DFT results

With r2SCAN meta-GGA, we obtain for the amorphous HfSiO₄/crystalline Ta₃MoN₄ interface (remark: a learned potential made the glass; this method failed its lab check) an effective work function of 5.258 eV. Calculations on dysprosium manganese gallium silicide (Dy₃Mn₃Ga₂Si) (space group P6̄2m) with r2SCAN meta-GGA yield an electron occupation of the 5d subshell per dysprosium atom of 2.2, a normalized first moment of the occupied Dy 5d projected density of states about E_F of -2.06 eV, an electron occupation of the 3d subshell per manganese atom of 5.5, a normalized first moment of the occupied Mn 3d projected density of states about E_F of -3.25 eV, an electron occupation of the 4s subshell per gallium atom of 1.2 and a normalized first moment of the occupied Ga 4s projected density of states about E_F of -6.38 eV. Calculations on lithium manganese gallium oxide (Li₂Mn₃GaO₈) (space group C2/m) with r2SCAN+U yield a rigidity modulus of 74.4 GPa, a modulus of elasticity of 189 GPa, a Poisson ratio of 0.27, a D_calc of 4.47 g cm⁻³, an inverse volume compressibility of 136 GPa and a universal elastic anisotropy index of 0.55. With r2SCAN+rVV10, we obtain for SiC (110) [F4̄3m] on orthorhombic CaSnO₃ (100) an interfacial work of separation of 3.54 J m-2, a shortest nearest-neighbor distance across the interface of 1.64 Å and an interface dipole barrier of 1.38 eV. With r2SCAN+rVV10, we obtain for thallium scandium selenide (TlScSe₄) (space group P4/nbm) a NN Se–Se separation of 2.40 Å, a shortest Sc–Se bond length of 2.84 Å and a shortest Tl–Se bond length of 3.38 Å. Calculations on Sc₄GeSe₂ (space group Cmcm) with r2SCAN meta-GGA yield a mean Bader effective charge Q_B of Sc of 1.40 e, a mean Bader effective charge Q_B of Ge of -2.23 e and a mean Bader effective charge Q_B of Se of -1.69 e. Calculations on SnSi₃O₈ (space group Pmmm) with TASK yield an average electron effective mass of 0.44 m₀. With r2SCAN meta-GGA, we obtain for sodium cobalt titanium selenide (NaCoTiSe₃) (space group P2₁/m) an electron density-of-states effective mass of 1.3 m₀, an effective conduction band density of states (300 K) of 3.8e+19 cm⁻³, a spacing of the two lowest conduction bands in the spin channel of the CBM of 0.05 eV, a hole effective mass of 1.9 m₀, a DOS effective mass m*_DOS (holes) of 3.1 m₀ and a hole effective density of states (Nv) at 300 K of 1.4e+20 cm⁻³. With HSE06 hybrid DFT, we obtain for lanthanum yttrium lutetium oxide (La₃Y₂LuO₉) (space group P3m1) a calculated electronic band gap of 5.0 eV. Calculations on the Ru₂SiB₂(103) surface (space group I4/mmm) with r2SCAN meta-GGA yield a surface formation energy of 2.2 J m-2. With r2SCAN+U, we obtain for Mn2SnO4 (space group Imma) a rigidity modulus of 52.2 GPa, a modulus of elasticity of 140 GPa, a Poisson ratio of 0.34, a D_calc of 5.51 g cm⁻³, an inverse volume compressibility of 143 GPa and a universal elastic anisotropy index of 0.69. With r2SCAN+rVV10, we obtain for CaBiS₂F (space group P4/nmm) a bulk modulus B of 63 GPa.